Task: estimate the DD-r2SCANH result for Ga₄Se₃S (P6₃mc, #186) (under biaxial strain of +2.4% in the (0001) plane).
Answer: theoretical electronic band gap 1.74 eV

Q: What does DFT-r2SCAN give for Sc₂S (P4/nmm, #129)?
A: The ratio of the second-largest to the largest principal plasma energy is 1, the α_sol (flat surface) is 47 %, the luminous transmittance in daylight (10 nm film) is 49 %, the localised surface plasmon Q factor (−ε1/ε2) for 633 nm light is 0.56, the R(633 nm) is 55 % and the reflectance contrast between polarisations at 633 nm is 17 points.

Q: What does DFT-r2SCAN give for Au₃PtBa₈ (C222, #21)?
A: The formation energy from the elements is -0.61 eV per atom.

Q: What does r2SCAN+rVV10 with HSE06 band edges give for the Sb vacancy in GeSb₂Se₄ (R3̄m, #166) (remark: Its formation energy is below zero at every Fermi level, so either the crystal takes up this defect in bulk, or a competing phase that would limit it isn't listed)?
A: The acceptor ionization energy (0/-) is 0.00 eV, the (0/-) charge transition level below the CBM is 0.41 eV, the (-/2-) charge transition level above the VBM is 0.00 eV, the (-/2-) charge transition level below the CBM is 0.41 eV, the (2-/3-) charge transition level above the VBM is 0.01 eV and the (2-/3-) charge transition level below the CBM is 0.40 eV.

Q: What does r2SCAN+rVV10 give for C₆H₉F₆NdO₉ (P1̄, #2)?
A: The single-crystal elastic constant C44 is 10.3 GPa, the single-crystal elastic constant C55 is 12.0 GPa, the single-crystal elastic constant C66 is 14.5 GPa, the single-crystal elastic constant C14 is 1.2 GPa, the single-crystal elastic constant C15 is -0.5 GPa and the single-crystal elastic constant C16 is 4.8 GPa.

Q: What does r2SCAN with HSE06 band edges give for a substitutional F impurity at the O site in NbLi₃O₄ (P2/c, #13) (4g (0.26, 0.14, 0.02))?
A: The zero-phonon line for hole capture in charge state 0 is 4.07 eV, the Franck–Condon shift for hole capture at charge 0 is 1.25 eV, the average phonon energy for hole capture in charge state 0 is 69 meV, the lower-bound estimate of the Huang–Rhys parameter S for hole trapping in charge state 0 is 18.3, the classical barrier ΔEb for non-radiative hole capture in the 0 charge state is 1.59 eV and the photoluminescence peak energy for radiative recombination of a valence-band hole with the defect in charge state 0 is 2.82 eV.

Q: What does DFT-r2SCAN give for ThY₃P₄ (Cmmm, #65)?
A: The ε″ (interband, 3 eV) is 9.5 and the ε″ (interband, 5 eV) is 9.2.

Q: What does PET-OMAD-S (machine-learned potential) give for In2Ga2PAs3 (Pmm2)?
A: The lowest zone-center optical phonon frequency (negative if imaginary) is 47.88 cm-1.